formula	functional	remark	result	experiment
monoclinic B4C(010) covered by α-CaF2(111)	r2SCAN+rVV10 with HSE06 band edges	-	valence band offset E_v(CaF2) − E_v(B4C) -5.04 eV	-
cuprite Cu2O(110) covered by rhombohedral RbYS2(10-14)	r2SCAN+rVV10 with HSE06 band edges	-	valence band offset E_v(RbYS2) − E_v(Cu2O) -1.10 eV; conduction band offset E_c(RbYS2) − E_c(Cu2O) 0.16 eV	-
trigonal SiO2(10-11) covered by tetragonal Ba2OTe(001), coincidence cell 2	r2SCAN+rVV10 with HSE06 band edges	-	valence band offset E_v(Ba2OTe) − E_v(SiO2) 2.91 eV; conduction band offset E_c(Ba2OTe) − E_c(SiO2) -2.54 eV	-
TiO2(112) (I4_1/amd) covered by hexagonal GaN(11-20)	r2SCAN+rVV10 with HSE06 band edges	-	valence band offset E_v(GaN) − E_v(TiO2) 1.26 eV; conduction band offset E_c(GaN) − E_c(TiO2) 0.863 eV	the interface of GaN with TiO2: valence band offset 0.09 eV (GaN's edge is the higher, oxidised Ti film, XPS), conduction band offset 0.34 eV (GaN's edge is the higher, oxidised Ti film, XPS)
orthorhombic LaGaO3(100) covered by tetragonal MgF2(100)	r2SCAN+rVV10 with HSE06 band edges	-	valence band offset E_v(MgF2) − E_v(LaGaO3) -2.41 eV; conduction band offset E_c(MgF2) − E_c(LaGaO3) 1.72 eV	-
orthorhombic RuAs2(010) covered by α-B6O(10-11)	r2SCAN+rVV10 with HSE06 band edges	-	valence band offset E_v(B6O) − E_v(RuAs2) -0.0232 eV; conduction band offset E_c(B6O) − E_c(RuAs2) 1.78 eV	-
trigonal CaMg2N2(0001) covered by antifluorite Na2Te(111)	r2SCAN+rVV10 with HSE06 band edges	-	valence band offset E_v(Na2Te) − E_v(CaMg2N2) -1.38 eV; conduction band offset E_c(Na2Te) − E_c(CaMg2N2) -1.96 eV	-
hexagonal ZnO(10-10) covered by cubic CaO(100)	r2SCAN+rVV10 with HSE06 band edges	-	valence band offset E_v(CaO) − E_v(ZnO) 0.106 eV; conduction band offset E_c(CaO) − E_c(ZnO) 2.90 eV	-
orthorhombic MgTi2O5(110) covered by orthorhombic Ca2Sn(100)	r2SCAN+rVV10 with HSE06 band edges	-	valence band offset E_v(Ca2Sn) − E_v(MgTi2O5) 3.85 eV; conduction band offset E_c(Ca2Sn) − E_c(MgTi2O5) -0.22 eV	-
Fd-3m Si(110) on F-43m ZnSe(110)	r2SCAN+rVV10 with HSE06 band edges	-	valence band offset E_v(Si) − E_v(ZnSe) 0.74 eV; conduction band offset E_c(Si) − E_c(ZnSe) -0.49 eV	the interface of Si with ZnSe: valence band offset 1.25 eV (Si's edge is the higher, amorphous Si on cleaved ZnSe, photoemission), conduction band offset 0.22 eV (ZnSe's edge is the higher, amorphous Si on cleaved ZnSe, photoemission)
P63mc BeO(11-20) on Cmc21 Si2N2O(010)	r2SCAN+rVV10 with HSE06 band edges	-	valence band offset E_v(BeO) − E_v(Si2N2O) -1.87 eV; conduction band offset E_c(BeO) − E_c(Si2N2O) 1.07 eV	-
Fm-3m KBr(110) on Fm-3m NaCl(100)	r2SCAN+rVV10 with HSE06 band edges	-	valence band offset E_v(KBr) − E_v(NaCl) 0.632 eV; conduction band offset E_c(KBr) − E_c(NaCl) -0.537 eV	-
Cmcm InPO4(010) on P63/mmc Li3P(10-11)	r2SCAN+rVV10 with HSE06 band edges	-	valence band offset E_v(InPO4) − E_v(Li3P) -2.78 eV; conduction band offset E_c(InPO4) − E_c(Li3P) 0.462 eV	-
Cm ScAl3N4(010) [wurtzite (11-20)] on R-3c CaCO3(10-11)	r2SCAN+rVV10 with HSE06 band edges	-	valence band offset E_v(ScAl3N4) − E_v(CaCO3) 1.35 eV; conduction band offset E_c(ScAl3N4) − E_c(CaCO3) -0.747 eV	-
anti-K2NiF4-type Ca4P2O(001) covered by tetragonal Ca4As2O(001)	r2SCAN+rVV10 with HSE06 band edges	-	valence band offset E_v(Ca4As2O) − E_v(Ca4P2O) 0.358 eV; conduction band offset E_c(Ca4As2O) − E_c(Ca4P2O) 0.182 eV	-
hexagonal CdSe(10-10) covered by tetragonal Ba2ZrO4(001)	r2SCAN+rVV10 with HSE06 band edges	-	valence band offset E_v(Ba2ZrO4) − E_v(CdSe) -1.25 eV; conduction band offset E_c(Ba2ZrO4) − E_c(CdSe) 1.90 eV	-
cubic Si(110) covered by orthorhombic LaFeO3(100)	r2SCAN+rVV10 with HSE06 band edges	-	valence band offset E_v(LaFeO3) − E_v(Si) -2.43 eV; conduction band offset E_c(LaFeO3) − E_c(Si) 0.115 eV	-
cubic GeTe(110) covered by t-HfO2(100)	r2SCAN+rVV10 with HSE06 band edges	-	valence band offset E_v(HfO2) − E_v(GeTe) -3.82 eV; conduction band offset E_c(HfO2) − E_c(GeTe) 2.20 eV	-
Nowotny–Juza LiZnP(110) covered by orthorhombic KCuO2(010)	r2SCAN+rVV10 with HSE06 band edges	-	valence band offset E_v(KCuO2) − E_v(LiZnP) -2.36 eV; conduction band offset E_c(KCuO2) − E_c(LiZnP) -1.27 eV	-
tetragonal Si3Ge(112) [diamond structure (110)] covered by tetragonal CuInS2(110)	HSE06	not checked against measurements	valence band offset E_v(CuInS2) − E_v(Si3Ge) -0.72 eV; conduction band offset E_c(CuInS2) − E_c(Si3Ge) -0.37 eV	-
Cm ScAl3N4(010) [wurtzite (11-20)] on C2/c BiO2(100)	r2SCAN+rVV10 with HSE06 band edges	-	valence band offset E_v(ScAl3N4) − E_v(BiO2) 0.40 eV; conduction band offset E_c(ScAl3N4) − E_c(BiO2) 3.13 eV	-
cubic MgS(100) covered by tetragonal Ca2ZnN2(001)	r2SCAN+rVV10 with HSE06 band edges	-	valence band offset E_v(Ca2ZnN2) − E_v(MgS) 0.0530 eV; conduction band offset E_c(Ca2ZnN2) − E_c(MgS) -2.18 eV	-
trigonal BaMg2Sb2(0001) covered by rhombohedral RbLaSe2(10-11)	r2SCAN+rVV10 with HSE06 band edges	-	valence band offset E_v(RbLaSe2) − E_v(BaMg2Sb2) -1.48 eV; conduction band offset E_c(RbLaSe2) − E_c(BaMg2Sb2) 0.23 eV	-
cubic GaAs(110) covered by cubic Ag2O(110)	r2SCAN+rVV10 with HSE06 band edges	-	valence band offset E_v(Ag2O) − E_v(GaAs) -0.80 eV; conduction band offset E_c(Ag2O) − E_c(GaAs) -1.07 eV	-